Simulation summary

CoPt2Al4 in R-3m by r²SCAN → compression modulus 158 GPa
CrFe in Cmme by r²SCAN → absorptive part of the interband relative permittivity at 3 eV 25, absorptive part of the interband relative permittivity at 5 eV 8.1
BiScxLu1−xO3 (x = 0.25)/SrHfxSn1−xO3 (x = 0.25) heterojunction, strained to SrHf0.25Sn0.75O3 (001) by a dielectric-dependent hybrid + SOC (remark: this method failed a lab check: barrier for electrons) → conduction-band edge of SrHf0.25Sn0.75O3 above that of BiSc0.25Lu0.75O3 0.273 eV
Sr2Au3Al4Sb in P-4m2 by r²SCAN → CIE L* 76, colour parameter a* -3, CIELAB b* -1, C* (CIELAB color) 4
ordered Ba0.5Sr1.5Pb in Pmc2_1 by r²SCAN → electron mass parallel to the a-axis 0.095 m₀, electron effective mass along c 0.21 m₀, b-axis electron effective mass 0.38 m₀
RbPuH2Br8 in P-1 by r²SCAN+rVV10 → maximum sphere-projected spin moment 3.48 μ_B
BaCu2Zn2As3 in Cmcm by r²SCAN → absorptive part of the interband relative permittivity at 0.5 eV 25, absorptive part of the interband relative permittivity at 0.75 eV 15, absorptive part of the interband relative permittivity at 1 eV 11, absorptive part of the interband relative permittivity at 1.25 eV 5.3, absorptive part of the interband relative permittivity at 1.5 eV 3.7, absorptive part of the interband relative permittivity at 2 eV 5.6
NbN(100) [Fm-3m] on OsAs2(101) [Pnnm] by r²SCAN+rVV10 (remark: this method failed a lab check: work of separation) → W_sep 2.42 J/m2
C12H28O4P2Se4 in P-1 by HSE → calculated minimum vertical gap between the valence and conduction bands 3.34 eV, calculated energy gap including spin-orbit interaction 3.31 eV
Sr2ScMoO6 in P2_1/c by r²SCAN+U → rms vibrational amplitude of strontium along a single axis at T = 0 K 0.042 Å, rms vibrational amplitude of scandium along a single axis at T = 0 K 0.039 Å, rms vibrational amplitude of molybdenum along a single axis at T = 0 K 0.030 Å, rms vibrational amplitude of oxygen along a single axis at T = 0 K 0.060 Å
Ga2TeS2 in Cc, N_S, 4a (0.03, 0.41, 0.11) by r²SCAN+rVV10 with HSE06 band edges (remark: further charges may be stable) → (-1/0) charge transition level above the VBM 0.25 eV, (-1/0) charge transition level below the CBM 2.27 eV
RbRhAs in P4/nmm by r²SCAN+rVV10 → number of interstitial electrons per formula unit 0.02
Cu3Al(100) [Pmmn] on Ru(10-10) [P6_3/mmc], coincidence cell 3 by r²SCAN+rVV10 → W_sep 4.65 J/m2, minimum atom–atom distance between film and substrate 2.53 Å, contact potential difference (CPD) 0.0346 eV
Ru2TaSn in I4/mmm by r²SCAN → principal EFG component V_zz at the Ru site -0.32 ×10²¹ V/m², (V_xx − V_yy)/V_zz at the Ru site 0.00, abs(C_Q) for Ru 3.51 MHz, highest Ru NQR frequency 1.05 MHz, principal EFG component V_zz at the Ta site -0.99 ×10²¹ V/m², (V_xx − V_yy)/V_zz at the Ta site 0.00
gillespite-type BaCrSi4O10 by r²SCAN+U → distance between the nearest silicon and oxygen atoms 1.59 Å, distance between the nearest chromium and oxygen atoms 1.99 Å, distance between the nearest barium and oxygen atoms 2.73 Å
Sr2PdO4 in Pbam, N_O (next to 1 Pd), 1/16 substitution by r²SCAN → lattice parameter a 6.115 Å, b-axis lattice constant 9.860 Å, lattice constant c 3.314 Å, ⟨d_NN⟩ at the dopant site 1.936 Å, relative change in mean atomic volume 0.669 %
K2CdHBr5 in Cmc2_1 by r²SCAN+rVV10 → atomic volume 28.1 Å³ per atom
Hf4IrAs in P4/mcc by r²SCAN → ε_1 at 633 nm -1.3, imaginary permittivity ε″ at 633 nm 18
Sn(SeO3)2 in P-3 by r²SCAN+rVV10 → compression modulus 32 GPa
RbPaS3 in Pm-3m, Ni_Pa, in the growth environment that most promotes this defect by r²SCAN+rVV10 with HSE06 band edges → defect formation energy E^f for a mid-gap Fermi level 1.48 eV
Y8CSe3S3 in R-3m by r²SCAN → principal EFG component V_zz at the C site -0.03 ×10²¹ V/m², principal EFG component V_zz at the Se site 1.90 ×10²¹ V/m², (V_xx − V_yy)/V_zz at the Se site 0.55, principal EFG component V_zz at the S site -0.50 ×10²¹ V/m², (V_xx − V_yy)/V_zz at the S site 0.36, abs(C_Q) for S 0.845 MHz
Mg6CrVO8 in P4/mmm by r²SCAN+U → ε_1 at 633 nm 2.7, imaginary permittivity ε″ at 633 nm 0.17
CdCoNiIn in F-43m by HSE (remark: not the ground state) → magnetic moment 0.44 μ_B/atom
Al2SeS2 in I41md, at 300 K by r²SCAN+rVV10 → κ_L ∥ a (within one 100 nm grain) 2.8 W/(m·K), intragrain lattice thermal conductivity along b for a grain size of 100 nm 2.8 W/(m·K), phonon thermal conductivity in the c direction inside one 100 nm grain 2.4 W/(m·K)
ordered Mo0.25W0.75Co2 in P-4m2 by GGA-PBEsol → atomic volume 11.6 Å³ per atom
Mg2Pd6Ag in P4_2/mnm by r²SCAN → ε_1 at 633 nm -7.4, imaginary permittivity ε″ at 633 nm 18
ZnIn2TeSe3 in P1, free holes by HSE06 + SOC → thermopower S with 1e+18 carriers/cm³ at 600 K 532 uV/K, thermopower S with 1e+19 carriers/cm³ at 600 K 337 uV/K, thermopower S with 1e+20 carriers/cm³ at 600 K 170 uV/K, thermopower S with 1e+21 carriers/cm³ at 600 K 77 uV/K
InAsS3 in Pnma, F_S, Wyckoff position 4c at (0.0, 0.25, 0.88) by r²SCAN+rVV10 with HSE06 band edges (remark: further charges may be stable) → unpaired electron number in the q = +1 state 0.00, unpaired electron number in the q = 0 state 1
NbIr6Zn5 in Cmmm, 193Ir Mössbauer spectroscopy by r²SCAN → ⟨δ⟩ relative to Ir metal -0.73 mm/s
PdPtTeO6 in P-31c by r²SCAN and HSE06 → clamped-ion dielectric permittivity ε(∞) 5.74, vibrational part of the static dielectric constant 4.13, real part of the refractive index 2.40, optical anisotropy Δn 0.260, R (below E_g) 0.169, electronic dipole polarizability 15.7 Å³ per formula unit
C11H10Cu2I2N2S in P-1, N vacancy, site 2i at 0.13 0.42 0.38, in equilibrium with the phases into which the crystal would decompose by r²SCAN+rVV10 with HSE06 band edges (remark: further charges may be stable) → defect formation energy E^f for a mid-gap Fermi level 1.40 eV
Cu2WSe4 (copper tungsten selenide) in P-42m by r²SCAN + SOC → r2SCAN-calculated gap including spin-orbit effects 1.06 eV